Compound; Space group; Theory; Result
trigonal HfSSe; No. 164; optB88-vdW; "volume of the unit cell 141.5 Å³; number of atoms in the cell 6"
tetragonal V8Pd; No. 139; DFT (r2SCAN); unit-cell volume (Z = 2) 240.9 Å³
PtSO4; C2/c; DFT (r2SCAN); cell volume (24 atoms) 342.7 Å³
Co4NiSi10; R-3m; PET-OMAD-S (machine-learned potential); volume of the conventional unit cell (hexagonal axes, 45 atoms) 565.2 Å³